{"compound": "film of Pb(100) (Fm-3m) on Al2O3(100) (C2/m)", "method": "r²SCAN+rVV10", "smallest cross-interface atomic separation [Å]": 3.33, "interfacial dipole [eV]": 0.0560}
{"compound": "NaHf4N5", "space_group": "R-3m", "method": "r²SCAN+rVV10", "calculated electronic band gap [eV]": 0.0}
{"compound": "RuCoPtAl", "space_group": "F-43m", "method": "r²SCAN+SOC", "N(E) within ~0.2 eV of EF [states/eV per atom]": 0.701, "highest spin moment of any atom [μ_B]": 1.726, "largest orbital moment magnitude on any atom [μ_B]": 0.118}
{"compound": "La3Ni2Rh7", "space_group": "R-3m", "method": "r²SCAN", "average La Bader charge [e]": 1.45, "average Ni Bader charge [e]": -0.05, "average Rh Bader charge [e]": -0.61}
{"compound": "Y2O2(SO4)", "space_group": "C2/c", "method": "r²SCAN", "electron effective mass along the b axis [m₀]": 0.77, "effective mass of electrons at an angle of 3° to the crystallographic c axis [m₀]": 0.97, "electron effective mass m* along a direction tilted 3° from the reciprocal axis a* [m₀]": 3.3}
{"compound": "Sm2USe5", "space_group": "Pnma", "method": "r²SCAN+rVV10", "CBM effective mass [m₀]": 1.50}
{"compound": "Ba2Au", "space_group": "Pbca", "method": "r²SCAN", "energy above the ground-state hull [meV per atom]": 8, "atomisation energy per atom [eV atom⁻¹]": 3.05, "ρ_calc [g cm⁻³]": 5.89, "formation energy per atom including spin-orbit coupling [eV atom⁻¹]": -0.555}
{"compound": "Cs3CeAc3S8", "space_group": "R-3m", "method": "r²SCAN+rVV10", "main component Vzz of the EFG tensor at Ac [×10²¹ V/m²]": 21.5, "EFG asymmetry parameter η at the Ac site": 0.24}
{"compound": "Y6AlCr2N3", "space_group": "C2/m", "method": "PBEsol", "remark": "not the ground state", "energy relative to the composition-weighted average of Y2CrN and Y2AlN in their R-3m forms [meV per atom]": -13.93, "Poisson's ratio (Hill)": 0.246, "aggregate compressional wave velocity VP [km s⁻¹]": 5.161, "shear sound speed (polycrystalline) [km s⁻¹]": 2.997, "θD from elastic constants [K]": 369.4}
{"compound": "CaMo(PO4)2", "space_group": "C2/m", "method": "r²SCAN+U", "average volume of calcium atoms by Bader partitioning [Å³]": 12.6, "average volume of molybdenum atoms by Bader partitioning [Å³]": 10.5, "average volume of phosphorus atoms by Bader partitioning [Å³]": 2.8, "average volume of oxygen atoms by Bader partitioning [Å³]": 15.2}
{"compound": "Ba2MgAs2", "space_group": "Ibam", "method": "r²SCAN+rVV10 shifted to the HSE06 gap", "refractive index at 589 nm for light polarized along a": 3.26, "nb(589 nm)": 3.38, "refractive index n in the crystallographic c direction at λ = 589 nm": 3.54}
{"compound": "Pd2Pb", "space_group": "P6_3/mmc", "system": "(0001) in-plane biaxial strain of +2%, no out-of-plane cell relaxation", "method": "SevenNet-l3i5 (machine-learned potential)", "strain energy [meV per atom]": 10.50, "average in-plane stress (tensile positive) [GPa]": 4.244}
{"compound": "Na3AlP2", "space_group": "Ibam", "method": "r²SCAN", "average on-site harmonic force constant for sodium [N/m]": 36, "average on-site harmonic force constant for aluminum [N/m]": 153, "average on-site harmonic force constant for phosphorus [N/m]": 115}
{"compound": "La4Ni2Ru", "space_group": "I-42d", "method": "r²SCAN", "CIE L*": 82, "CIELAB red-green coordinate a*": 1, "CIELAB b*": 2, "chroma (C*ab)": 2}
{"compound": "leiteite (ZnAs2O4)", "system": "substitutional Al impurity at the Zn site (Al_Zn)", "method": "HSE06", "(+/−) level relative to the valence band maximum [eV]": 4.02, "(+/−) level's depth below the conduction band minimum [eV]": 0.83}
{"compound": "CsTlY2Se4", "space_group": "P-6m2", "method": "r²SCAN + spin-orbit coupling", "spin splitting of the valence band [meV]": 0.00, "conduction-band spin splitting [meV]": 8, "CB spin-splitting coefficient α [eV Å]": 0.07}